{"formula": "cubic Sc₄CuAu₃", "sg": "Im3̄m, #229", "xc": "AM05", "remark": "doubtful: the cell and its end members may not have kept one structure", "mixing energy relative to ScAu and ScCu in the Pm3̄m structure [meV/atom]": 3.721}